2H-MoS2 (P63/mmc), N on S's site next to interstitial H | r²SCAN | complex binding energy (N_S^- + H_i^+ -> (N_S-H_i)^0, positive if bound) 2.75 eV
monoclinic HfO2 (P21/c), S on O's site next to Sc on Hf's site | PBE0 (remark: a level of S_O–Sc_Hf may be missing) | complex binding energy (S_O^4+ + Sc_Hf^- -> (S_O-Sc_Hf)^3+, positive if bound) 1.48 eV | complex binding energy (S_O^2+ + Sc_Hf^- -> (S_O-Sc_Hf)^+, positive if bound) 1.00 eV | complex binding energy (S_O^0 + Sc_Hf^- -> (S_O-Sc_Hf)^-, positive if bound) 0.33 eV
beta-Si3N4, Si_N–O_N | HSE (remark: the host may rearrange around O_N(-1)) | complex binding energy (O_N^- + Si_N^- -> (O_N-Si_N)^2-, positive if bound) 0.36 eV
CuAu-type In0.5Ga0.5As, H_i–C_As, an ordered alloy | HSE | complex binding energy (C_As^- + H_i^+ -> (C_As-H_i)^0, positive if bound) 1.48 eV
α-quartz GeO2, H_i–Vac_O | PBE0 | complex binding energy (Vac_O^0 + H_i^+ -> (Vac_O-H_i)^+, positive if bound) 0.25 eV
2H-WSe2 (P63/mmc, No. 194), Re_W–Cl_Se | HSE (remark: the donor level of Re_W is probably too deep) | complex binding energy (EF at the VBM, positive if bound) -0.66 eV | complex binding energy (EF at midgap, positive if bound) -0.15 eV | complex binding energy (EF at the CBM, positive if bound) 0.70 eV | complex binding energy (neutral pair from neutral constituents, positive if bound) 0.74 eV
zircon-type HfSiO4, Ti_Hf–Si_Hf | PBE0 (remark: the host may rearrange around Si_Hf–Ti_Hf(+2); the host may rearrange around Si_Hf(+2)) | complex binding energy (Si_Hf^2+ + Ti_Hf^0 -> (Si_Hf-Ti_Hf)^2+, positive if bound) 0.43 eV
wurtzite GaN, Ga_i–Fe_Ga | HSE (remark: Fe_Ga–Ga_i(+1) has rearranged away from the named sites) | complex binding energy (Fe_Ga^0 + Ga_i^+ -> (Fe_Ga-Ga_i)^+, positive if bound) 3.41 eV
zinc-blende GaAs (F-43m, No. 216), Vac_Ga–Zn_Ga | HSE (remark: Zn_Ga–v_Ga(0) can rearrange into a lower defect; the host may rearrange around Zn_Ga–v_Ga(0); Zn_Ga–v_Ga can rearrange into a lower defect; v_Ga can rearrange into a lower defect) | complex binding energy (EF at the VBM, positive if bound) 0.43 eV | complex binding energy (neutral pair from neutral constituents, positive if bound) 0.43 eV
zinc-blende ZnSe, Li_Zn–Al_Zn | HSE | complex binding energy (Al_Zn^+ + Li_Zn^- -> (Al_Zn-Li_Zn)^0, positive if bound) 0.42 eV
monoclinic ZrO2, H_i–Sc_Zr | PBE0 | complex binding energy (Sc_Zr^0 + H_i^+ -> (Sc_Zr-H_i)^+, positive if bound) 0.25 eV | complex binding energy (Sc_Zr^- + H_i^+ -> (Sc_Zr-H_i)^0, positive if bound) 0.44 eV | complex binding energy (Sc_Zr^- + H_i^- -> (Sc_Zr-H_i)^2-, positive if bound) -0.09 eV
2H-AlN, N_i–B_Al | HSE (remark: the host may rearrange around B_Al–N_i(-3); B_Al–N_i(-3) may not be converged) | complex binding energy (EF at the CBM, positive if bound) 1.51 eV
theta-Al2O3, Ga_Al–F_O | r²SCAN | complex binding energy (F_O^+ + Ga_Al^0 -> (F_O-Ga_Al)^+, positive if bound) -0.02 eV | complex binding energy (F_O^- + Ga_Al^0 -> (F_O-Ga_Al)^-, positive if bound) 1.87 eV
alpha-quartz SiO2 (P3221), B on Si's site next to Ge on Si's site | r²SCAN | complex binding energy (B_Si^0 + Ge_Si^0 -> (B_Si-Ge_Si)^0, positive if bound) 0.14 eV
zircon (ZrSiO4), Vac_O–Al_Si | r²SCAN | complex binding energy (Al_Si^0 + Vac_O^2+ -> (Al_Si-Vac_O)^2+, positive if bound) 0.74 eV | complex binding energy (Al_Si^- + Vac_O^2+ -> (Al_Si-Vac_O)^+, positive if bound) 1.11 eV | complex binding energy (Al_Si^- + Vac_O^+ -> (Al_Si-Vac_O)^0, positive if bound) 0.80 eV | complex binding energy (Al_Si^- + Vac_O^0 -> (Al_Si-Vac_O)^-, positive if bound) -0.21 eV | complex binding energy (Al_Si^- + Vac_O^- -> (Al_Si-Vac_O)^2-, positive if bound) -0.58 eV
rhombohedral LaAlO3 (R-3c), F on O's site next to N on O's site | r²SCAN | complex binding energy (F_O^+ + N_O^4+ -> (F_O-N_O)^5+, positive if bound) -0.56 eV | complex binding energy (F_O^+ + N_O^3+ -> (F_O-N_O)^4+, positive if bound) -0.41 eV | complex binding energy (F_O^+ + N_O^0 -> (F_O-N_O)^+, positive if bound) 0.13 eV | complex binding energy (F_O^+ + N_O^- -> (F_O-N_O)^0, positive if bound) 0.21 eV